Computed values

crystal, space group, theory, result
YWB4, No. 55, r²SCAN, elastic compliance constant s11 at T = 0 K 2.15 1/TPa; elastic compliance constant s22 at T = 0 K 2.19 1/TPa; elastic compliance constant s33 at T = 0 K 2.49 1/TPa; elastic compliance constant s12 at T = 0 K -0.29 1/TPa; elastic compliance constant s13 at T = 0 K -0.41 1/TPa; elastic compliance constant s23 at T = 0 K -0.47 1/TPa
Ta5N6, No. 193, r²SCAN, elastic compliance sum S11 + S12 at 0 K 1.59 1/TPa; elastic compliance constant s13 at T = 0 K -0.49 1/TPa; elastic compliance constant s33 at T = 0 K 2.09 1/TPa